First-principles data

Compound; Space group; Theory; Result
trigonal GaCoSrO₆; P312; DFT (PBEsol); "unit-cell volume 115.2 Å³; number of formula units Z 1"
monoclinic Zn₃CdSe₂Te₂; Pm; MACE-MPA-0 (machine-learned potential); "cell volume V 225.1 Å³; number of atoms in the cell 8; volume per atom 28.13 Å³"
cubic Ag; Fm-3m; DFT-LDA; "unit cell volume 64.14 Å³; number of atoms in the cell 4; volume per atom 16.03 Å³"
tetragonal Al₂Ga₅Sb₇; I-4m2; PET-OMat-S (machine-learned potential); conventional cell volume (Z = 2) 842.2 Å³
triclinic LuNaP₂S₆; P-1; r2SCAN meta-GGA; unit cell volume (Z = 2) 445.4 Å³
WMo3S7Se; P3m1; PBE+D3(BJ); cell volume V (12 atoms) 211.0 Å³
orthorhombic Sc₃Sb₂Se; Immm; r2SCAN meta-GGA; "cell volume 285.3 Å³; number of formula units Z 2"
trigonal MgCa₃Te₄; P-3m1; r2SCAN+rVV10; "unit-cell volume 244.9 Å³; number of formula units Z 1"